Calculated properties

Formula  Symmetry  Case  Functional  Remark  Result
BiSc4Te3  I4/mmm  -  PBEsol  -  average surface energy γ_avg of the Wulff particle 0.45 J/m2; surface area fraction of the dominant form on the equilibrium crystal shape 64 %; equilibrium crystal shape (ECS) flatness 1.15; Wulff shape elongation 1; sphericity (Wulff construction) 0.80; formation energy at a particle size of 5 nm -0.959 eV/atom
Pt2CuSn  P4/mmm  -  r2SCAN  -  bare conduction-electron plasma energy E_p 6.42 eV; lowest principal unscreened plasma frequency 5.35 eV; energy of the lowest plasmon mode 15.17 eV; total solar absorptance of an opaque surface 41 %; daylight transmittance of a 10 nm film 24 %; spectral width of the indefinite-permittivity range 0.00 eV
CaLa2VO6  P2_1/c  -  r2SCAN+U  -  Ca phonon band center 271 1/cm; La phonon band center 125 1/cm; V phonon band center 305 1/cm; O phonon band center 375 1/cm
Ba2AlGe  Amm2  -  r2SCAN  -  ω_p 1.65 eV; Fermi velocity v_F (rms) 3.45 ×10⁵ m/s; figure of merit ρ_0λ 66.5 ×10⁻¹⁶ Ω m²; smallest intraband plasma frequency 0.66 eV; Drude plasma energy (maximum over directions) 2.08 eV; product of resistivity and electron mean free path along the most favourable axis 46.1 ×10⁻¹⁶ Ω m²
Ca2MgAs2  Cmc21  -  r2SCAN+rVV10 and r2SCAN  signs depend on the cell's orientation  piezoelectric coefficient d15 0.9 pC/N; piezoelectric coefficient d24 -6.9 pC/N; piezoelectric coefficient d31 0.5 pC/N; piezoelectric coefficient d32 -9.9 pC/N; piezoelectric coefficient d33 14.3 pC/N
K3Sc3Se2STe3  Cm  +0.8% [100] uniaxial strain  PBEsol  -  volume per atom 27.7 A^3/atom
CsPuSeS  R3m  -  r2SCAN+rVV10  -  calculated E_gap 0.38 eV
C10H10I2CdN6O2  P-1  -  rVV10  -  D_calc 2.630 g/cm^3; average distance from each atom to its closest neighbor 1.301 Å; lattice constant a 4.133 Å; unit-cell edge length b 6.791 Å; lattice constant c 14.16 Å; mean I-site bond distance (CN = 6) 2.972 Å
Ag(111) on HfSiO4(100) (zircon structure)  -  -  r2SCAN+rVV10 with HSE06 band edges  -  n-SBH 2.48 eV
MgSc2N  P6_3/mmc  -  BLYP  doubtful: it includes the strain energy of another functional's geometry  E_form -0.96 eV/atom
CsPbRhCl6  P312  -  r2SCAN+rVV10  -  hole effective mass in the ab plane 26 m0; hole effective mass along the c axis 8.5 m0
cubic CoSe2  Pa-3  -  OFR2  -  total magnetic moment per atom 0.32 μB per atom
ZrVCl6  P-31c  -  r2SCAN+U+rVV10  -  total magnetic moment per atom 0.00 μB per atom
In(101) grown on Bi2Te3(0001)  -  -  r2SCAN+rVV10  -  minimum atom–atom distance between film and substrate 3.16 Å
HgCrO4  I4_1/amd  -  r2SCAN+U  -  total magnetic moment per atom 0.00 μB per atom
AgZnTe2  I-42d  at a temperature of 300 K  r2SCAN+rVV10  -  Λ_median of heat-carrying phonons 32 nm; median group velocity v_g of the heat carriers 1.3 km s⁻¹; κ-weighted median phonon relaxation time 23 ps
C6H10F6N2Si  P2/c  -  r2SCAN+rVV10  -  2p orbital population per C atom (occupied states) 2.8; centroid of the occupied C 2p PDOS (E_VBM = 0) -3.99 eV; 2p orbital population per F atom (occupied states) 5.7; centroid of the occupied F 2p PDOS (E_VBM = 0) -3.39 eV
Cs2ZnOs(CN)6  Fm-3m  189Os Mössbauer spectrum  r2SCAN  -  Os Mössbauer isomer shift with respect to the ¹⁸⁹Ir source 0.09 mm/s; quadrupole coupling eQV_zz at the Os site 0.00 mm/s
inverse spinel CuGa2O4  P4_122  -  r2SCAN  -  elastic stiffness constant C11 368 GPa; elastic stiffness constant C12 112 GPa; elastic stiffness constant C13 151 GPa; elastic stiffness constant C33 225 GPa; elastic stiffness constant C44 92.3 GPa; elastic stiffness constant C66 45.4 GPa
BiSbS3  Pnma  no spin  r2SCAN+rVV10  -  D_calc 5.68 g/cm^3; cohesive energy 3.30 eV/atom
HfNI/PtSTe van der Waals heterostructure  -  -  r2SCAN+rVV10  -  binding energy E_b 14.60 meV Å⁻²; d_interlayer 3.871 Å; interfacial dipole step ΔV -0.101 eV
BiTiS2  P2/c  -  r2SCAN  -  shortest Ti–S bond length 2.44 Å; shortest Bi–S bond length 2.86 Å
Si2BP  I-42d  -  r2SCAN  -  compression modulus 126 GPa
AlPd3  Pm-3m  -  r2SCAN  -  D_calc 9.883 g/cm^3; average distance from each atom to its closest neighbor 2.740 Å; lattice constant a 3.875 Å; mean Al-site bond distance (CN = 12) 2.740 Å
LiSiC  P63/mmc  -  HSE06  -  total magnetic moment per atom 0.00 μB per atom
PrPtSn  Pnma  -  r2SCAN  -  elastic stiffness constant C44 56.5 GPa; elastic stiffness constant C55 42.8 GPa; elastic stiffness constant C66 42.3 GPa
Hf2PtSe6  R-3  -  HSE06+D3(BJ)  -  calculated minimum direct energy gap 1.668 eV; direction-averaged hole mass m_h (harmonic mean) 0.289 m0
HfTe  P4/nmm  -  r2SCAN+rVV10  -  modulus of rigidity 37.3 GPa; Young's modulus (Y) 91.0 GPa; Poisson's ratio ν 0.22; D_calc 10.3 g/cm^3; bulk modulus 38.2 GPa; universal anisotropic index 2.5
ZrN(100) grown on ZrC(100)  -  -  r2SCAN+rVV10  -  work of separation per unit area 4.17 J/m2; minimum atom–atom distance between film and substrate 2.26 Å; ΔΦ (ZrN relative to ZrC) -1.78 eV
geikielite (MgTiO3)  -  Vac_Ti^{0}, Ti-rich regime  r2SCAN  -  Δμ_tot 0.0 Bohr magnetons
MgCd2Se3  P-3m1  -  r2SCAN  -  compression modulus 69 GPa
KGdZnS3  Cmcm  -  r2SCAN+rVV10  -  ⟨μ_spin(Gd)⟩ including induced moments 7 Bohr magnetons